{"formula": "Co4Sn3Ge3Te6", "sg": "R-3", "xc": "r2SCAN", "magnetic moment per atom [μB/atom]": 0.00}